ordered Si0.5Ge0.5O2 [Cc], (001)-plane biaxial strain: -0.8% / rev-vdW-DF2 / calculated bandgap 4.6 eV
C30H40N2O2S4 [P-1] / DFT-HSE06 / calculated bandgap 1.6 eV
MgScNO [Pbcm], at 3 GPa / DFT-HSE06 / calculated bandgap 2.7 eV
Sr2VN3 [C2/c] / DFT-HSE06 / calculated bandgap 2.6 eV
Nb4Mo [I4/m], -1% biaxial strain in the (001) plane / DFT-r2SCAN / calculated bandgap 0.0 eV
LaRhTe [F-43m] / OFR2 / calculated bandgap 0.9 eV
Lu2GeSe [R-3m], using the Lu2SiSe cell parameters / r²SCAN+D3(BJ)-ATM / calculated bandgap 0.0 eV
BaSm2Mn2Sb4 [I-42d] / DFT-HSE06 (remark: 4f levels left out) / calculated bandgap 0.3 eV
FePtCu2 [Pmm2] / DFT-HSE06 / calculated bandgap 0.0 eV
Ag2SiTe3 [Imm2], -0.75% strain applied along the [100] axis / DFT-HSE06 / calculated bandgap 0.0 eV
Rh3IrAl4 [P4/mmm], 2.5 GPa / HSE12s / calculated bandgap 0.0 eV
CsRb2TaPo4 [I-42m] / DFT-HSE06 / calculated bandgap 1.7 eV